Simulation summary

[PBEsol] Mg2RuFeO6 (R3, no. 146), ordered R3 structure with 23% unlike-atom pairs (remark: doubtful): largest spin moment on one atom = 3.612 μB, energy relative to the R3 order with 100% unlike pairs = 26.32 meV/atom